First-principles data

Q: What does r²SCAN give for V6Cr5Al (Immm)?
A: The volume of the unit cell is 310.1 Å³ and the number of formula units Z is 2.

Q: What does r²SCAN+rVV10 give for C10H12CuN4O6S2 (P-1)?
A: The unit-cell volume (Z = 2) is 703.5 Å³ and the volume per atom is 10.05 Å³.

Task: estimate the r²SCAN result for rhombohedral W₂Mn₃Si (R3̄m, rhombohedral).
Answer: cell volume (hexagonal axes) 228.8 Å³ and number of formula units Z 3

Q: What does GGA-PBEsol give for Be2Zn3Se4Te (R3m)?
A: The unit-cell volume (hexagonal axes, Z = 3) is 636.1 Å³.

Task: estimate the r²SCAN result for TmMn6Al6 (Imm2).
Answer: unit cell volume 400.7 Å³ and number of formula units Z 2

Task: estimate the GGA-PBEsol result for trigonal Ga₅Al₃P₈ (P3m1, trigonal).
Answer: unit cell volume 323.9 Å³ and number of formula units Z 1

Q: What does MACE-MPA-0 (machine-learned potential) give for monoclinic Pd₅Cu₃ (C2/m, monoclinic) (remark: doubtful)?
A: The cell volume (Z = 4) is 464.7 Å³.

Q: What does GGA-PBEsol give for orthorhombic Ag₁₂CuAu (Cmmm, orthorhombic)?
A: The unit cell volume (28 atoms) is 455.9 Å³.

Q: What does r²SCAN give for orthorhombic ordered Sn₀.₅Si₀.₁₂₅Ge₀.₃₇₅ (Pmm2, orthorhombic)?
A: The unit cell volume is 226.5 Å³ and the number of atoms in the cell is 8.

Q: What does r²SCAN give for orthorhombic BaAl₃ (Pmmm, orthorhombic)?
A: The unit cell volume is 95.19 Å³, the number of atoms in the cell is 4 and the volume per atom is 23.80 Å³.

Task: estimate the r²SCAN+rVV10 result for orthorhombic C₆H₉IO₄ (P2₁2₁2₁, orthorhombic).
Answer: unit cell volume 737.6 Å³ and number of formula units Z 4

Q: What does LDA give for orthorhombic ordered VSi₀.₅Ge₀.₅ (Pmmm, orthorhombic)?
A: The conventional cell volume (4 atoms) is 52.04 Å³.